First-principles data

| Compound | Space group | System | Theory | Remark | Result |
|---|---|---|---|---|---|
| CdCs₂O₆Se₂ | R3̄m, no. 166 | - | r2SCAN meta-GGA | - | bulk modulus 43 GPa |
| Ge₃Si₂Sn₂ | P1, no. 1 | neutral V_Ge center (site 5 of 6), 42-atom supercell, elemental reference states | SCAN+rVV10 | doubtful: it includes the strain energy of another functional's geometry | formation energy 2.83 eV |
| AlAuTe₂ | I4̄2d, no. 122 | carriers: holes | HSE06 with spin-orbit coupling where it matters, averaged at 300 K, over all directions | - | mean hole mass in HSE06 0.37 mₑ |
| N₄Nb₂TiW | P3m1, no. 156 | - | r2SCAN+SOC | - | density of states within about 0.2 eV of the Fermi level 0.279 states/eV per atom |
| Al2MoO4(SeO3)2 | Pnma | - | r2SCAN + SOC | - | valence spin splitting 0.00 meV; valence spin splitting coefficient α 0.00 eV Å; conduction spin splitting 0.00 meV; conduction spin splitting coefficient α 0.00 eV Å |
| Hf2TaMoS4Se4 | C2/m | - | PBEsol+SOC | not the ground state | density of states within about 0.4 eV of the Fermi level 0.546 states/eV per atom; largest spin moment on one atom 0.002 μB |
| Al₃Au₄CuLa₂ | P4̄m2, no. 115 | - | r2SCAN meta-GGA | - | reflectance (450 nm) 52 %; reflectance (550 nm) 56 %; reflectance (633 nm) 57 %; reflectance (650 nm) 58 % |
| Br₂CdCl₆Na₆ | Fm3̄m, no. 225 | - | r2SCAN+rVV10 | - | electrons per atom (filled shells, Cd 4d) 10; band centre from the valence band top (filled shells, Cd 4d) -6.14 eV; electrons per atom (filled shells, Br 4p) 5.7; band centre from the valence band top (filled shells, Br 4p) -0.79 eV; electrons per atom (filled shells, Cl 3p) 5.7; band centre from the valence band top (filled shells, Cl 3p) -1.04 eV |